Computed values

According to DFT (r2SCAN), KInO2 (R-3m) has a cell volume V (hexagonal axes, Z = 3) of 173.6 Å³.
According to hybrid DFT (HSE06), Cs2HfCl4Br2 (C2/m) has a unit cell volume (Z = 2) of 632.4 Å³ and a volume per atom of 35.13 Å³.
At the DFT (r2SCAN) level, Ti2TcAl (Fm-3m) shows a volume of the unit cell of 245.4 Å³, a number of atoms in the cell of 16 and a volume per atom of 15.34 Å³.
At the hybrid DFT (HSE06) level, Cd3BiClI2 (Pm) shows a conventional cell volume (7 atoms) of 285.4 Å³.
According to DFT (r2SCAN), Mg4BiAsN6 (Cm) has a unit cell volume (Z = 2) of 316.8 Å³.
According to PET-OMAD-S (machine-learned potential), Mg2Zn4SeTe5 (P3m1) has a volume of the conventional unit cell (12 atoms) of 343.9 Å³.
At the DFT (r2SCAN) level, Sr6YSc(BO3)6 (R-3) shows a volume of the unit cell (hexagonal axes) of 1205 Å³, a number of formula units Z of 3 and a volume per atom of 12.55 Å³.
At the DFT (PBEsol) level, CuPt-type GaAs0.5Sb0.5 shows a unit cell volume (hexagonal axes, 12 atoms) of 307.4 Å³.
According to DFT (r2SCAN), Ti2Mn4Al3 (I4/mmm) has a unit cell volume of 264.8 Å³ and a number of formula units Z of 2.
According to r2SCAN+D3(BJ), Nb2O5 (diniobium pentoxide) (Pmmn) has a unit cell volume of 195.1 Å³, a number of atoms in the cell of 14 and a volume per atom of 13.94 Å³.
At the DFT (r2SCAN) level, Cu6Sn (P3) shows a volume of the conventional unit cell (Z = 11) of 1110 Å³.
According to DFT (r2SCAN), Ni2CoGa (I4/mmm) has a unit cell volume (8 atoms) of 89.76 Å³.
According to MACE-MPA-0 (machine-learned potential), Mg5ZnGeO8 (Immm) has a volume of the unit cell of 309.1 Å³ and a number of atoms in the cell of 30.
At the BEEF-vdW level, ordered AlP0.25As0.75 (P3m1) shows a conventional cell volume of 183.6 Å³ and a number of atoms in the cell of 8.
At the hybrid DFT (HSE06) level, Hf5Ru3 (P4/mmm) shows a volume of the conventional unit cell (Z = 1) of 144.5 Å³.
According to hybrid DFT (HSE06), In2Ga2As3Sb (Cmm2) has a conventional cell volume of 433.5 Å³, a number of formula units Z of 2 and a volume per atom of 27.10 Å³.